With PBEsol+DMFT, we obtain for monoclinic Nb2NiAs [P2_1/m] a coefficient of the T-linear term in the electronic heat capacity of 6.712 mJ/(mol K²).
With PBEsol+DMFT, we obtain for orthorhombic CoPS(010) [Pmn2_1] (t_film = 4.4 Å) a coefficient of the T-linear term in the electronic heat capacity of 8.553 mJ/(mol K²).
With PBEsol+DMFT, we obtain for cubic CdPtNiPb [F-43m] a coefficient of the T-linear term in the electronic heat capacity of 5.964 mJ/(mol K²).
With PBEsol+DMFT, we obtain for rhombohedral VSe2 [R3m] (at a pressure of 1 GPa) a coefficient of the T-linear term in the electronic heat capacity of 14.070 mJ/(mol K²).
Calculations on rock-salt CoN with PBEsol+DMFT yield a coefficient of the T-linear term in the electronic heat capacity of 9.004 mJ/(mol K²).
With PBEsol+DMFT, we obtain for orthorhombic CoNiCuSn [Amm2] (SL with (m, n) = (1, 1)) a coefficient of the T-linear term in the electronic heat capacity of 10.276 mJ/(mol K²).
With PBEsol+DMFT, we obtain for hexagonal Zr3Rh2NiGa3(10-10) [P-62m] (t_film = 6.2 Å) a coefficient of the T-linear term in the electronic heat capacity of 30.321 mJ/(mol K²).
Calculations on tetragonal La3FeSb [P4mm] with PBEsol+DMFT yield a coefficient of the T-linear term in the electronic heat capacity of 11.325 mJ/(mol K²).